Computed values

InNiSb (F-43m, no. 216) by MACE-MPA-0 (machine-learned potential) => unit cell volume 250.5 Å³, number of formula units Z 4
CoGe (Pnma, no. 62) by DFT (PBEsol) => unit cell volume (8 atoms) 101.4 Å³
Li2Mn2Ge2O7 (Ama2, no. 40) by PBE+U => volume of the conventional unit cell (Z = 4) 761.3 Å³, volume per atom 14.64 Å³
Ti5Zn2Al (I4/mmm, no. 139) by hybrid DFT (HSE06) => conventional cell volume 256.2 Å³, number of atoms in the cell 16
Rh3Zn2Ga (P4/mmm, no. 123) by DFT (r2SCAN) => unit cell volume (Z = 1) 79.98 Å³
Cu2BeSiS4 (I-42m, no. 121) by DFT (r2SCAN) => unit-cell volume (Z = 2) 265.6 Å³
Sn3Pb2Si (P3m1) by DFT (PBEsol) => unit cell volume (6 atoms) 204.9 Å³
tetragonal rutile SnO2 by rSCAN => conventional cell volume 72.21 Å³, number of atoms in the cell 6
SrAlAs (Pnma, no. 62) by r²SCAN+rVV10 => cell volume V (Z = 4) 311.4 Å³, volume per atom 25.95 Å³
WC-type NbN by DFT (PBEsol) => conventional cell volume 21.19 Å³, number of formula units Z 1
Na2LiP3O9·4H2O (P-1, no. 2) by r²SCAN+rVV10 => volume of the unit cell 555.1 Å³, number of atoms in the cell 54
La2Fe2Al2C (C2/m, no. 12) by hybrid DFT (HSE06) => volume of the conventional unit cell (14 atoms) 266.3 Å³
IrCo2Ni (P-6m2, no. 187) by DFT (PBEsol) => conventional cell volume 46.71 Å³, number of atoms in the cell 4
K3TaSe4 (Pnma, no. 62) by r²SCAN+rVV10 => cell volume V (32 atoms) 1020 Å³
ZnHfO3 (R-3, no. 148) by DFT (PBEsol) => volume of the conventional unit cell (hexagonal axes) 343.3 Å³, number of atoms in the cell 30
SnSi2CGe2 (P3m1, no. 156) by DFT (PBE) => unit cell volume 120.6 Å³, number of atoms in the cell 6, volume per atom 20.10 Å³
B2 NiAl by DFT (r2SCAN) => unit cell volume (Z = 1) 23.48 Å³
SrIrZnCd (Cm, no. 8) by hybrid DFT (HSE06) => volume of the unit cell 198.1 Å³, number of atoms in the cell 8
LaMnFeSi2 (I-4m2) by DFT (r2SCAN) => unit cell volume 175.2 Å³, number of formula units Z 2, volume per atom 17.52 Å³
CaOSe (P-43m, no. 215) by optB86b-vdW => cell volume V (12 atoms) 242.2 Å³, volume per atom 20.18 Å³
Sr3Ga4O9 (Cmm2, no. 35) by hybrid DFT (HSE06) => conventional cell volume 1404 Å³, number of formula units Z 6
Li4RhAg3 (R-3m, no. 166) by PET-MAD-S 1.6 (machine-learned potential) => cell volume V (hexagonal axes, 24 atoms) 343.4 Å³, volume per atom 14.31 Å³
ScPd3Si2 (C2/m, no. 12) by DFT (r2SCAN) => unit-cell volume 569.9 Å³, number of atoms in the cell 36
MoSiO5 (P212121) by r²SCAN+U+rVV10 => volume of the conventional unit cell 385.0 Å³, number of formula units Z 4
Ru2TaSi (Fm-3m, no. 225) by DFT (PBE) => unit-cell volume 230.6 Å³, number of atoms in the cell 16, volume per atom 14.41 Å³
Mg2Y2Pd8SnPb3 (Cm) by DFT (r2SCAN) => unit cell volume (Z = 2) 602.1 Å³
NiAuSn8 (C222, no. 21) by DFT (r2SCAN) => unit cell volume 481.6 Å³, number of atoms in the cell 20, volume per atom 24.08 Å³
MgZn5SSe5 (Pm, no. 6) by DFT (PBEsol) => unit-cell volume 269.1 Å³, number of formula units Z 1
GaAlAs2 (R-3m, no. 166) by DFT (r2SCAN) => cell volume V (hexagonal axes) 224.2 Å³, number of atoms in the cell 12
Pd2Sn (Pnma, no. 62) by DFT (r2SCAN) => volume of the unit cell (12 atoms) 201.6 Å³
Mn4S3Te (Cm, no. 8) by PET-OMat-S (machine-learned potential) (remark: not the ground state) => conventional cell volume 391.0 Å³, number of formula units Z 2
WAl3 (I4/mmm, no. 139) by WC => volume of the conventional unit cell 119.8 Å³, number of atoms in the cell 8, volume per atom 14.97 Å³